Calculated properties

Ca<sub>2</sub>Ge<sub>2</sub>Ni<sub>3</sub> in C2/m, no. 12 by DFT (r2SCAN) → unscreened Drude ħω_p 3.36 eV, smallest eigenvalue of the unscreened plasma frequency tensor 1.21 eV, lowest plasmon excitation energy 14.34 eV, −ε<sub>1</sub>/ε<sub>2</sub> at 633 nm 0.14, solar energy absorption of an opaque layer 46 %, light transmittance τ<sub>v</sub> of a 10 nm layer 35 %
ordered Ta<sub>0.5</sub>Nb<sub>0.5</sub>FeNi<sub>2</sub> in P4/mmm, no. 123, (1,1) superlattice by PET-OMat-S (machine-learned potential) → Hill shear modulus 100.5 GPa, VRH-averaged elastic modulus E 254.7 GPa, elastic tensor component C<sub>11</sub> 329.6 GPa, elastic tensor component C<sub>12</sub> 52.72 GPa, elastic tensor component C<sub>13</sub> 143.2 GPa, elastic tensor component C<sub>33</sub> 322.0 GPa
Ta3MoN2 in P3m1 by DFT-PBEsol → lowest Γ-point phonon frequency excluding acoustic modes (imaginary reported as negative) 57.31 1/cm, ab-plane electron-phonon resistivity at 300 K 35.43 μΩ·cm, phonon contribution to the c-axis resistivity at 300 K 36.43 μΩ·cm, λ<sub>ep</sub> 0.943, electron MFP at 300 K 2.940 nm
Mg2Ni3Zn in R-3m by DFT (r2SCAN) → small-sphere absorption in water over the 400–700 nm range 22 μm²/μm³, small-sphere absorption in water over the 700–1350 nm range 4.3 μm²/μm³